ZnTi4N5 [I4/m] / anisotropic Eliashberg theory in r²SCAN / Tc within anisotropic Migdal-Eliashberg theory at the r2SCAN level 6.3 K